DFT results

At the r²SCAN+U+rVV10 level, Pb3FeAs8O24 (C2/m) shows a unit-cell volume of 856.8 Å³ and a number of atoms in the cell of 72. According to MACE-MPA-0 (machine-learned potential), LuPd3 (Pm-3m) has a volume of the unit cell of 69.42 Å³ and a number of formula units Z of 1. At the PET-OMat-S (machine-learned potential) level, Zn3PdAg (C2/c, #15) shows a conventional cell volume (Z = 4) of 306.8 Å³ and a volume per atom of 15.34 Å³. According to r²SCAN, YNi7Al4 (P4/mmm, #123) has a conventional cell volume (Z = 1) of 151.1 Å³. According to GGA-PBEsol, Hf3Si3N8 (P-6, #174) has a volume of the unit cell (Z = 1) of 187.5 Å³. At the r²SCAN level, ordered Sr0.5Ca0.5TiO3 (I-42m, #121) shows a volume of the unit cell (20 atoms) of 232.3 Å³ and a volume per atom of 11.61 Å³. At the HSE level, GaSc2Al2N5 (C2) shows a unit cell volume of 241.9 Å³ and a number of atoms in the cell of 20. According to CHGNet 0.3.0 (machine-learned potential), HfVSi2O7 (C2, #5) has a conventional cell volume (Z = 2) of 263.4 Å³ and a volume per atom of 11.97 Å³. At the r²SCAN level, Ba2Pb2Cu2TaO8Cl (P4/mmm, #123) shows a conventional cell volume (16 atoms) of 246.1 Å³. At the r²SCAN+rVV10 level, Li2BaSb2 (I4/mmm) shows a unit cell volume (10 atoms) of 267.9 Å³. At the r²SCAN level, NaAlSeS (Pna21, #33) shows a unit cell volume of 396.8 Å³, a number of atoms in the cell of 16 and a volume per atom of 24.80 Å³. At the PBE+U level, EuRhGe (P213, #198) shows a cell volume V of 286.4 Å³, a number of atoms in the cell of 12 and a volume per atom of 23.87 Å³. According to PET-MAD-S 1.6 (machine-learned potential), AlY6Li (P-6m2, #187) has a unit cell volume (Z = 1) of 222.4 Å³ and a volume per atom of 27.80 Å³. At the r²SCAN level, LaSc4Al5 (P4/mmm, #123) shows a unit cell volume (Z = 1) of 207.3 Å³. According to LDA, matlockite-type SrFBr (P4/nmm) has a cell volume (6 atoms) of 121.9 Å³ and a volume per atom of 20.31 Å³. According to HSE12s, PtCu2Al (F-43m, #216) has a unit cell volume (Z = 4) of 212.2 Å³. According to HSE, Sr3AsClBr2 (P4/mmm, #123) has a cell volume (7 atoms) of 239.7 Å³. According to r²SCANh, Ba16HfZr12Ti3O48 (I4mm, #107) has a unit-cell volume of 2296 Å³ and a number of formula units Z of 2. At the GGA-PBEsol level, BIn3As4 (Amm2, #38) shows a cell volume (16 atoms) of 387.1 Å³ and a volume per atom of 24.19 Å³. According to r²SCAN, Y3PdC (Cmcm, #63) has a unit cell volume (Z = 4) of 439.2 Å³ and a volume per atom of 21.96 Å³. At the optB86b-vdW level, TbInO3 (P63cm) shows a unit-cell volume of 426.6 Å³ and a number of atoms in the cell of 30. According to r²SCAN, Mg4SSe2Te (P-4m2, #115) has a conventional cell volume of 216.0 Å³ and a number of formula units Z of 1. At the GGA-PBE level, LiBa2AgAs2 (P-6m2, #187) shows a unit cell volume (6 atoms) of 167.5 Å³ and a volume per atom of 27.91 Å³. At the r²SCAN+rVV10 level, Cs2MnGaS4 (Fddd, #70) shows a volume of the unit cell (64 atoms) of 1946 Å³.